Compound, Symmetry, Case, Method, Remark, Result
RuAl2, Fddd, "Ga on Al's site, in the growth that favours it most", r2SCAN with HSE06 band edges, -, "E_f(q = 0, EF = E_VBM) -0.02 eV"
AlGaZnO4, Imma, "aluminum on the gallium site, growth conditions most conducive to defect formation", r2SCAN with HSE06 band edges, "Its formation energy is below zero at every Fermi level, so either the crystal takes up this defect in bulk, or a competing phase that would limit it isn't listed", "E_f(q = 0, EF = E_VBM) -0.13 eV"
NaPr(SeO4)2, P-1, "Mg on Na's site, in equilibrium with the phases into which the crystal would decompose", r2SCAN with HSE06 band edges, -, "E_f(q = +1, EF = E_VBM) -1.70 eV; E_f(q = 0, EF = E_VBM) 2.07 eV; E_f(q = -1, EF = E_VBM) 5.38 eV"
Ruddlesden-Popper rubidium tetrachlorocadmate, -, "silver dopant on a cadmium site, growth conditions most conducive to defect formation", r2SCAN+rVV10 with HSE06 band edges, -, "E_f(q = +3, EF = E_VBM) 0.24 eV; E_f(q = +1, EF = E_VBM) -0.17 eV; E_f(q = 0, EF = E_VBM) 0.66 eV; E_f(q = -1, EF = E_VBM) 2.53 eV"
AlK3P2, P-1, "magnesium dopant on an aluminum site, 2i site at (0.35, 0.22, 0.57), under the growth conditions most favorable for the defect", r2SCAN+rVV10 with HSE06 band edges, further charges may be stable, "E_f(q = -1, EF = E_VBM) 1.09 eV"
ZnLa2BaS5, I4/mcm, "fluorine dopant on a sulfur site, Wyckoff 4c, x = 0, y = 0, z = 0, in the chemical potential limit that most favors the defect", r2SCAN with HSE06 band edges, -, "E_f(q = +1, EF = E_VBM) -1.04 eV; E_f(q = 0, EF = E_VBM) 1.28 eV"
BiBaBS4, C2/m, "bismuth on the barium site, growth conditions most conducive to defect formation", r2SCAN with HSE06 band edges, "further charges may be stable; From another starting structure this defect rearranged the whole cell, so a lower form exists, its energies are upper limits, and its levels may be wrong", "E_f(q = +1, EF = E_VBM) -1.33 eV"
Pt3Rb2S4, Fmmm, "missing sulfur atom, growth conditions most conducive to defect formation", r2SCAN+rVV10 with HSE06 band edges, -, "E_f(q = +2, EF = E_VBM) 1.98 eV; E_f(q = +1, EF = E_VBM) 1.01 eV; E_f(q = 0, EF = E_VBM) 1.32 eV; E_f(q = -1, EF = E_VBM) 3.39 eV; E_f(q = -2, EF = E_VBM) 6.60 eV"
Cd2HgS3, Cmc2_1, "hydrogen in an interstitial position, growth conditions most conducive to defect formation", r2SCAN+rVV10 with HSE06 band edges, -, "E_f(q = +1, EF = E_VBM) 0.02 eV; E_f(q = 0, EF = E_VBM) 1.62 eV; E_f(q = -1, EF = E_VBM) 3.91 eV"
half-Heusler titanium cobalt antimonide, -, "tin dopant on an antimony site, growth conditions most conducive to defect formation", r2SCAN with HSE06 band edges, -, "E_f(q = 0, EF = E_VBM) 0.60 eV; E_f(q = -1, EF = E_VBM) 0.63 eV"
SnZrF6, P2/c, "native fluorine interstitial, growth conditions most conducive to defect formation", r2SCAN+rVV10 with HSE06 band edges, -, "E_f(q = +1, EF = E_VBM) 0.00 eV; E_f(q = 0, EF = E_VBM) 2.46 eV; E_f(q = -1, EF = E_VBM) 3.57 eV"
orthorhombic potassium calcium fluoride, Pnma, "yttrium dopant on a calcium site, growth conditions most conducive to defect formation", r2SCAN with HSE06 band edges, further charges may be stable, "E_f(q = +1, EF = E_VBM) -6.92 eV; E_f(q = -1, EF = E_VBM) 9.94 eV"